Simulation summary

Q: What does PET-OMAD, quasi-harmonic to first order, at constant pressure (on a structure that the potential relaxed and DFT didn't) give for the sodium palladium thallium selenide NaPd₃TlSe₂ in R-3m?
A: The constant-pressure heat capacity at room temperature from a machine-learning potential is 175.0 J/(mol K).